{"compound": "IrRuSi₂", "space_group": "#31", "method": "MACE-MPA-0 (machine-learned potential)", "incompressibility [GPa]": 229}
{"compound": "B2PSb", "space_group": "R3m", "system": "+1.5% uniaxial strain along [0001]", "method": "GGA-PBEsol", "incompressibility [GPa]": 123}
{"compound": "wurtzite InN", "space_group": "#186", "experiment": "bulk modulus 140 GPa (wurtzite, 300 K, adiabatic, derived from measured elastic constants)", "method": "GGA-PBEsol", "incompressibility [GPa]": 135}
{"compound": "AcZn₂Si₂", "space_group": "#139", "method": "r2SCAN+rVV10", "incompressibility [GPa]": 85}